{"formula": "K₆OSeS", "sg": "P3m1", "case": "superlattice with 1/1 periodicity", "xc": "optB88-vdW", "remark": "doubtful: it includes the strain energy of another functional's geometry", "formation energy per atom [eV per atom]": -1.37}
{"formula": "antifluorite Li2S", "sg": "Fm-3m", "xc": "HSE06", "formation energy per atom [eV per atom]": -1.46, "experiment": "formation enthalpy -446 kJ/mol (298 K)"}
{"formula": "Ga₃InAs₃Sb", "sg": "Pm", "xc": "HSE06", "formation energy per atom [eV per atom]": -0.34}
{"formula": "C₂₈H₂₈Cu₂I₂N₆S₂", "sg": "P-1", "xc": "r²SCAN+rVV10", "formation energy per atom [eV per atom]": -0.02}
{"formula": "LiPb2GaCl6", "sg": "R3", "xc": "r²SCAN+rVV10", "formation energy per atom [eV per atom]": -1.38}
{"formula": "In₃TeI₇", "sg": "P3m1", "xc": "r²SCAN+rVV10", "formation energy per atom [eV per atom]": -0.57}
{"formula": "RhMoP", "sg": "Pnma", "xc": "r2SCAN", "formation energy per atom [eV per atom]": -0.64}
{"formula": "C₁₅H₁₀F₃N₅O₂", "sg": "P-1", "xc": "r²SCAN+rVV10", "formation energy per atom [eV per atom]": -0.21}
{"formula": "InBSb2", "sg": "R3m", "xc": "PBEsol", "formation energy per atom [eV per atom]": 0.44}
{"formula": "WNbBa₂O₆", "sg": "Fm-3m", "xc": "r²SCAN+U", "formation energy per atom [eV per atom]": -2.96}
{"formula": "MnAg₆Br₁₂", "sg": "R-3", "xc": "r²SCAN+U+rVV10", "formation energy per atom [eV per atom]": -0.45}
{"formula": "Zn₂RbCsI₆", "sg": "Cm", "xc": "PBEsol", "remark": "doubtful: it relaxed to a cell whose proportions differ from the given one's by over 8%", "formation energy per atom [eV per atom]": -1.15}
{"formula": "Ag₇P", "sg": "Fm-3m", "xc": "BLYP", "formation energy per atom [eV per atom]": 0.14}
{"formula": "Cd₂ZnBeS₂Se₂", "sg": "Pm", "xc": "PBEsol", "formation energy per atom [eV per atom]": -0.70}
{"formula": "GaPOS₃", "sg": "P1", "xc": "PBEsol", "formation energy per atom [eV per atom]": -0.83}
{"formula": "PdRhNiV", "sg": "I-4m2", "xc": "r2SCAN", "formation energy per atom [eV per atom]": -0.21}
{"formula": "pyrochlore Y₂Ge₂O₇", "xc": "r2SCAN", "formation energy per atom [eV per atom]": -2.85}
{"formula": "TiZr₃S₈", "sg": "R-3m", "xc": "vdW-DF2", "formation energy per atom [eV per atom]": -1.69}
{"formula": "CuLaP", "sg": "P6₃/mmc", "xc": "r2SCAN", "formation energy per atom [eV per atom]": -1.13}
{"formula": "D022 Pd₃V", "xc": "LDA", "remark": "doubtful: it includes the strain energy of another functional's geometry", "formation energy per atom [eV per atom]": -0.24}
{"formula": "ZnTiZr₄", "sg": "P4/mmm", "xc": "GAM", "remark": "doubtful: it includes the strain energy of another functional's geometry", "formation energy per atom [eV per atom]": -0.02}
{"formula": "CaSr₃N₂Br₂", "sg": "R-3m", "xc": "PBEsol", "formation energy per atom [eV per atom]": -1.37}
{"formula": "L12 Pt3Cu", "sg": "Pm-3m", "xc": "r2SCAN", "formation energy per atom [eV per atom]": -0.14}
{"formula": "ZrTi2Ru3", "sg": "P4/mmm", "xc": "r2SCAN", "formation energy per atom [eV per atom]": -0.77}